Computed values

According to PET-MAD-S 1.6 (machine-learned potential), ordered Ga0.875Al0.125P0.25Sb0.75 (space group No. 160) has a unit cell volume (hexagonal axes) of 1283 Å³ and a number of atoms in the cell of 48.
According to PET-OMat-S+D3(BJ) (machine-learned potential), In2PBi (space group No. 122) has a unit cell volume (Z = 4) of 500.5 Å³.
According to EAM (force field), Pt4CuAl3 (space group No. 10) (remark: doubtful: it relaxed to a cell whose proportions differ from the given one's by over 8%) has a unit cell volume (8 atoms) of 116.7 Å³.
According to GGA-PBE, Cd2SnSe2Te (space group No. 156) has a unit cell volume of 159.4 Å³, a number of atoms in the cell of 6 and a volume per atom of 26.57 Å³.
According to r²SCAN, γ-brass Au9In4 has a unit cell volume (Z = 4) of 982.8 Å³ and a volume per atom of 18.90 Å³.
At the r²SCAN level, Sr2Mg3Zn6 (space group Cmmm) shows a unit cell volume of 518.3 Å³ and a number of formula units Z of 2.
According to GGA-PBEsol, cubic trisodium bismuthide has a unit cell volume (Z = 4) of 439.3 Å³.
According to GGA-PBEsol, ScNbO4 (space group Pnc2) has a unit cell volume of 138.5 Å³ and a number of formula units Z of 2.